galena (PbS) (Fm-3m, #225); MACE-MPA-0 (machine-learned potential); unit cell volume (Z = 4): 218.1 Å³
half-Heusler ErPdBi; HSE06+D3; unit cell volume: 275.6 Å³; number of formula units Z: 4
SbGaAlAs3 (C2221); MACE-MPA-0 (machine-learned potential) (remark: doubtful: it relaxed to a cell whose proportions differ from the given one's by over 8%); unit cell volume: 638.4 Å³; number of atoms in the cell: 24; volume per atom: 26.60 Å³
rock-salt LiBr; PET-OMat-S (machine-learned potential); unit cell volume (8 atoms): 167.1 Å³